Experiment gives La2Si2O7 (phase not stated) a refractive index of 1.752 (at 589 nm, least principal value). When G-La2Si2O7 (P21/c) (gap: HSE06, wavelength: 265, thickness: 500) is calculated with an independent-particle absorption spectrum (r²SCAN, shifted to HSE06's gap), the theoretical energy of the absorption threshold above the fundamental gap is 0.12 eV, the refractive index at a wavelength of 265 nm is 1.85 and the birefringence at 265 nm is 0.005.
As measured, ZnSiN2 (Pna21) has a refractive index of 2.205 (film, at 676.4 nm, along c, TE max guided mode, assumed to be n_z). When orthorhombic ZnSiN2 is calculated with an independent-particle absorption spectrum (r²SCAN, shifted to HSE06's gap), the theoretical energy of the absorption threshold above the fundamental gap is 0.42 eV, the birefringence at 589 nm is 0.033 and the refractive index at a wavelength of 589 nm is 2.14.
We ran an independent-particle absorption spectrum (r²SCAN+rVV10, shifted to HSE06's gap) on Zn2SnSeSCl4 (Pmm2) and found that its theoretical energy of the absorption threshold above the fundamental gap is 0.58 eV, its birefringence at 589 nm is 0.030 and its refractive index at a wavelength of 589 nm is 2.13.